DFT results

monoclinic SrGa$_2$Ge$_2$O$_8$ (P2$_1$/c), N dopant on an O site (NO), on the 4e position, fractional coordinates 0.26, 0.63, 0.0
functional: r²SCAN with HSE06 band edges
remark: further charges may be stable
ZPL energy for hole capture by the -1 charge state: 3.01 eV
relaxation energy for hole capture in charge state -1: 1.33 eV
average vibrational quantum for hole capture by a center of charge -1: 52 meV
lower limit on the Huang–Rhys factor for hole capture by a center of charge -1: 25.5
classical hole capture barrier (q = -1): 0.53 eV
E$_{em}$ (radiative h⁺ capture, initial charge -1): 1.68 eV

2H-MoS$_2$, K dopant on a Mo site (KMo)
functional: DD-RSH-CAM
zero-phonon line (ZPL) for electron capture at q = -1: 0.79 eV
Franck-Condon shift d$_{FC}$ for capture of an electron by a center of charge -1: 0.18 eV
avg. phonon energy (e⁻ capture at q = -1): 22 meV
lower bound to the Huang-Rhys S factor for electron capture at a centre in charge state -1: 7.9
classical barrier for nonradiative electron capture in the -1 charge state: 0.53 eV
E$_{em}$ (radiative e⁻ capture, initial charge -1): 0.61 eV

tetragonal double perovskite Sr$_2$GaSbO$_6$, Fe dopant on a Ga site (FeGa)
functional: r²SCAN with HSE06 band edges
zero-phonon line (ZPL) for electron capture at q = +1: 2.19 eV
Franck-Condon shift d$_{FC}$ for capture of an electron by a center of charge +1: 0.96 eV
avg. phonon energy (e⁻ capture at q = +1): 80 meV
lower bound to the Huang-Rhys S factor for electron capture at a centre in charge state +1: 11.9

orthorhombic SiS$_2$, B dopant on a Si site (BSi)
functional: r²SCAN+rVV10 with HSE06 band edges
remark: further charges may be stable
zero-phonon line (ZPL) for electron capture at q = 0: 2.57 eV
Franck-Condon shift d$_{FC}$ for capture of an electron by a center of charge 0: 0.17 eV
E$_{em}$ (radiative e⁻ capture, initial charge 0): 2.40 eV
luminescence band width at 300 K for capture of an electron by the defect with charge 0: 0.22 eV

rhombohedral KLaS$_2$ (R$\bar{3}$m), K-on-La antisite (KLa)
functional: r²SCAN+rVV10 with HSE06 band edges
zero-phonon line (ZPL) for electron capture at q = -1: 2.35 eV
Franck-Condon shift d$_{FC}$ for capture of an electron by a center of charge -1: 0.62 eV
avg. phonon energy (e⁻ capture at q = -1): 23 meV
lower bound to the Huang-Rhys S factor for electron capture at a centre in charge state -1: 27.0
classical barrier for nonradiative electron capture in the -1 charge state: 1.22 eV
E$_{em}$ (radiative e⁻ capture, initial charge -1): 1.73 eV

RuP3 (P-1), P vacancy, site 2i at 0.16 0.78 0.34
functional: r²SCAN with HSE06 band edges
remark: further charges may be stable
ZPL energy for hole capture by the 0 charge state: 1.02 eV
relaxation energy for hole capture in charge state 0: 0.12 eV
average vibrational quantum for hole capture by a center of charge 0: 39 meV
lower limit on the Huang–Rhys factor for hole capture by a center of charge 0: 3.2
classical hole capture barrier (q = 0): 1.63 eV
E$_{em}$ (radiative h⁺ capture, initial charge 0): 0.90 eV

B-Ta$_2$O$_5$, S dopant on an O site (SO), 8f site at (0.11, 0.45, 0.97)
functional: r²SCAN with HSE06 band edges
remark: further charges may be stable
zero-phonon line (ZPL) for electron capture at q = +1: 2.46 eV
Franck-Condon shift d$_{FC}$ for capture of an electron by a center of charge +1: 0.99 eV
avg. phonon energy (e⁻ capture at q = +1): 54 meV
lower bound to the Huang-Rhys S factor for electron capture at a centre in charge state +1: 18.5
classical barrier for nonradiative electron capture in the +1 charge state: 0.54 eV
E$_{em}$ (radiative e⁻ capture, initial charge +1): 1.47 eV

Cu2WO4 (P-1), interstitial H
functional: r²SCAN with HSE06 band edges
ZPL energy for hole capture by the 0 charge state: 1.44 eV
relaxation energy for hole capture in charge state 0: 0.36 eV
average vibrational quantum for hole capture by a center of charge 0: 78 meV
classical hole capture barrier (q = 0): 0.82 eV
E$_{em}$ (radiative h⁺ capture, initial charge 0): 1.08 eV
free-to-bound emission linewidth at 300 K (hole capture in charge state 0): 0.41 eV